FeCoGa (I4mm); HSE06 (remark: other calculations of this phase find no net moment); total magnetization per formula unit: 4.57 Bohr magnetons
monoclinic Mg7Zn56GeO64 (Cm, #8); r²SCAN; magnetic moment: 0.00 μB/formula unit
rhombohedral Hg4MnSe5 (R3m, #160); r²SCAN+rVV10; total magnetic moment: 0.00 μB per formula unit
CrTiV2O6 (R3); r²SCAN+rVV10; magnetic moment per formula unit: 0.00 μB
tetragonal MnIn2 (P4/mmm, #123); HSE03 (remark: other calculations of this phase find no net moment); total magnetization: 3.89 μB per formula unit
hexagonal Y3MgN2 (P63/mmc, #194); r²SCAN; total magnetic moment per formula unit: 0.00 μB
rhombohedral Rb3KLi2Fe2F12 (R3m, #160); r²SCAN; magnetic moment: 0.00 μB per formula unit
rhombohedral Zr3TiN4 (R-3m, #166); r²SCAN; magnetic moment: 0.00 μB per formula unit
tetragonal PbCeSi2O8 (I-4m2, #119); r²SCAN; total spin moment: 0.00 μB per formula unit
hexagonal CaNp2B6 (P6/mmm, #191); r²SCAN; magnetic moment: 7.14 μB/formula unit
Co2NiIr (P2/m); r²SCAN; magnetic moment: 5.03 μB/formula unit
Mg2In6Sn (P-1); r²SCAN; total magnetic moment: 0.00 μB per formula unit
tetragonal Mo2Co2Ni (I4/mmm, #139); r²SCAN (remark: another spin order may be lower); total spin moment: 3.39 μB per formula unit
orthorhombic K5NaNi4O8 (Amm2, #38); r²SCAN+U (remark: the magnetic order is undecided); total spin moment: 2.00 μB per formula unit
cubic Mg3Co2Ga (Fd-3m, #227); r²SCAN; total magnetic moment: 1.20 μB per formula unit
tetragonal K2PuTa2O7 (I4/mmm, #139); r²SCAN+U; net moment per formula unit: 0.00 μB
tetragonal ZnGa2GeAs4 (I-42m, #121); r²SCAN; total magnetic moment per formula unit: 0.00 μB
tetragonal Ti2CoCu (P4/mmm, #123); PBE (remark: doubtful); magnetic moment: 0.36 μB per formula unit
triclinic CsAgRuBr3Cl3 (P1, #1); PBEsol (remark: another spin order may be lower); net moment per formula unit: 2.00 μB
orthorhombic Cu3GeF8 (C222, #21); r²SCAN+U; net moment: 1.00 μB/formula unit
triclinic Sr5EuYAl(BO3)6 (P1, #1); r²SCAN (remark: the magnetic order is undecided); magnetic moment: 7.00 μB/formula unit
hexagonal Ni3Au (P63/mmc, #194); mBEEF (remark: doubtful: the run may have ended in a false, metastable or unconverged electronic or spin state; another spin order may be lower); total spin moment per formula unit: 2.17 μB
monoclinic CoTeCl (C2/m, #12); r²SCAN+rVV10; net magnetic moment: 0.00 μB per formula unit
Pb2VO4 (I4/mmm); optB86b-vdW (remark: other calculations of this phase find no net moment); net magnetic moment: 0.96 μB per formula unit